{"formula": "Ag5OF5", "sg": "C2/m", "xc": "r2SCAN", "plasma frequency [eV]": 0.84, "rms Fermi velocity ⟨v_F²⟩^(1/2) [×10⁵ m/s]": 1.06, "figure of merit ρ_0λ [×10⁻¹⁶ Ω m²]": 80.5, "minimum plasma frequency [eV]": 0.46, "highest plasma frequency ω_p in any direction [eV]": 1.18, "ρλ along the most favorable axis [×10⁻¹⁶ Ω m²]": 46.5}
{"formula": "Hf2VAuN (hafnium vanadium gold nitride)", "sg": "P4/mmm", "xc": "r2SCAN", "plasma frequency [eV]": 3.29, "rms Fermi velocity ⟨v_F²⟩^(1/2) [×10⁵ m/s]": 4.54, "figure of merit ρ_0λ [×10⁻¹⁶ Ω m²]": 22.1, "minimum plasma frequency [eV]": 3.27, "highest plasma frequency ω_p in any direction [eV]": 3.34, "ρλ along the most favorable axis [×10⁻¹⁶ Ω m²]": 19.4}
{"formula": "Mg-Rh-Sn compound Mg2Rh3Sn2", "sg": "R-3m", "xc": "r2SCAN", "plasma frequency [eV]": 4.90, "rms Fermi velocity ⟨v_F²⟩^(1/2) [×10⁵ m/s]": 5.18, "figure of merit ρ_0λ [×10⁻¹⁶ Ω m²]": 12.2, "minimum plasma frequency [eV]": 3.25, "highest plasma frequency ω_p in any direction [eV]": 5.54, "ρλ along the most favorable axis [×10⁻¹⁶ Ω m²]": 9.84}
{"formula": "Sc3Ir3Ge2Si", "sg": "P-62m", "xc": "r2SCAN", "plasma frequency [eV]": 4.36, "rms Fermi velocity ⟨v_F²⟩^(1/2) [×10⁵ m/s]": 6.82, "figure of merit ρ_0λ [×10⁻¹⁶ Ω m²]": 18.9, "minimum plasma frequency [eV]": 1.64, "highest plasma frequency ω_p in any direction [eV]": 7.18, "ρλ along the most favorable axis [×10⁻¹⁶ Ω m²]": 7.31}
{"formula": "Ti4CuGaC2 (titanium copper gallium carbide)", "sg": "P-6m2", "xc": "r2SCAN", "plasma frequency [eV]": 3.42, "rms Fermi velocity ⟨v_F²⟩^(1/2) [×10⁵ m/s]": 3.40, "figure of merit ρ_0λ [×10⁻¹⁶ Ω m²]": 15.8, "minimum plasma frequency [eV]": 2.10, "highest plasma frequency ω_p in any direction [eV]": 3.91, "ρλ along the most favorable axis [×10⁻¹⁶ Ω m²]": 12.5}
{"formula": "Co-Rh compound Co2Rh7", "sg": "P-31m", "xc": "r2SCAN", "plasma frequency [eV]": 4.36, "rms Fermi velocity ⟨v_F²⟩^(1/2) [×10⁵ m/s]": 3.06, "figure of merit ρ_0λ [×10⁻¹⁶ Ω m²]": 9.32, "minimum plasma frequency [eV]": 3.08, "highest plasma frequency ω_p in any direction [eV]": 4.88, "ρλ along the most favorable axis [×10⁻¹⁶ Ω m²]": 7.93}
{"formula": "Mn3Fe3Ge2 (manganese iron germanide)", "sg": "P-6m2", "xc": "r2SCAN", "plasma frequency [eV]": 3.12, "rms Fermi velocity ⟨v_F²⟩^(1/2) [×10⁵ m/s]": 3.01, "figure of merit ρ_0λ [×10⁻¹⁶ Ω m²]": 17.2, "minimum plasma frequency [eV]": 2.79, "highest plasma frequency ω_p in any direction [eV]": 3.69, "ρλ along the most favorable axis [×10⁻¹⁶ Ω m²]": 11.8}
{"formula": "Ti-Nb-V-Mo compound TiNbVMo", "sg": "F-43m", "xc": "r2SCAN", "plasma frequency [eV]": 4.37, "rms Fermi velocity ⟨v_F²⟩^(1/2) [×10⁵ m/s]": 3.69, "figure of merit ρ_0λ [×10⁻¹⁶ Ω m²]": 10.5}
{"formula": "Y-Rh-In compound Y3Rh4In", "sg": "R-3m", "xc": "r2SCAN", "plasma frequency [eV]": 3.69, "rms Fermi velocity ⟨v_F²⟩^(1/2) [×10⁵ m/s]": 5.10, "figure of merit ρ_0λ [×10⁻¹⁶ Ω m²]": 20.3}
{"formula": "Ti-Ta-Sn compound Ti5TaSn2", "sg": "P-4m2", "xc": "r2SCAN", "plasma frequency [eV]": 2.78, "rms Fermi velocity ⟨v_F²⟩^(1/2) [×10⁵ m/s]": 2.27, "figure of merit ρ_0λ [×10⁻¹⁶ Ω m²]": 16.6, "minimum plasma frequency [eV]": 2.71, "highest plasma frequency ω_p in any direction [eV]": 2.92, "ρλ along the most favorable axis [×10⁻¹⁶ Ω m²]": 15.3}
{"formula": "ZrCuGe (zirconium copper germanide)", "sg": "Pnma", "xc": "r2SCAN", "plasma frequency [eV]": 3.14, "rms Fermi velocity ⟨v_F²⟩^(1/2) [×10⁵ m/s]": 3.89, "figure of merit ρ_0λ [×10⁻¹⁶ Ω m²]": 20.1, "minimum plasma frequency [eV]": 2.70, "highest plasma frequency ω_p in any direction [eV]": 3.77, "ρλ along the most favorable axis [×10⁻¹⁶ Ω m²]": 14.2}
{"formula": "Sc-Ru-Ir-In compound ScRuIrIn", "sg": "Pmmm", "xc": "r2SCAN", "plasma frequency [eV]": 5.01, "rms Fermi velocity ⟨v_F²⟩^(1/2) [×10⁵ m/s]": 6.13, "figure of merit ρ_0λ [×10⁻¹⁶ Ω m²]": 12.2, "minimum plasma frequency [eV]": 4.78, "highest plasma frequency ω_p in any direction [eV]": 5.32, "ρλ along the most favorable axis [×10⁻¹⁶ Ω m²]": 10.7}
{"formula": "LaCuC (lanthanum copper carbide)", "sg": "C2/m", "xc": "r2SCAN", "plasma frequency [eV]": 3.52, "rms Fermi velocity ⟨v_F²⟩^(1/2) [×10⁵ m/s]": 3.94, "figure of merit ρ_0λ [×10⁻¹⁶ Ω m²]": 17.3, "minimum plasma frequency [eV]": 2.74, "highest plasma frequency ω_p in any direction [eV]": 3.95, "ρλ along the most favorable axis [×10⁻¹⁶ Ω m²]": 14.5}
{"formula": "La-Ni-Sn compound LaNi4Sn", "sg": "Cmmm", "xc": "r2SCAN", "plasma frequency [eV]": 4.18, "rms Fermi velocity ⟨v_F²⟩^(1/2) [×10⁵ m/s]": 3.61, "figure of merit ρ_0λ [×10⁻¹⁶ Ω m²]": 10.9, "minimum plasma frequency [eV]": 3.69, "highest plasma frequency ω_p in any direction [eV]": 4.85, "ρλ along the most favorable axis [×10⁻¹⁶ Ω m²]": 8.54}
{"formula": "La-Mg-Pd compound La2MgPd", "sg": "P4/mmm", "xc": "r2SCAN", "plasma frequency [eV]": 3.88, "rms Fermi velocity ⟨v_F²⟩^(1/2) [×10⁵ m/s]": 4.47, "figure of merit ρ_0λ [×10⁻¹⁶ Ω m²]": 15.5, "minimum plasma frequency [eV]": 3.68, "highest plasma frequency ω_p in any direction [eV]": 3.97, "ρλ along the most favorable axis [×10⁻¹⁶ Ω m²]": 14.2}
{"formula": "Mo3B (molybdenum boride)", "sg": "Cmcm", "xc": "r2SCAN", "plasma frequency [eV]": 4.32, "rms Fermi velocity ⟨v_F²⟩^(1/2) [×10⁵ m/s]": 3.89, "figure of merit ρ_0λ [×10⁻¹⁶ Ω m²]": 11.1, "minimum plasma frequency [eV]": 3.85, "highest plasma frequency ω_p in any direction [eV]": 4.87, "ρλ along the most favorable axis [×10⁻¹⁶ Ω m²]": 9.22}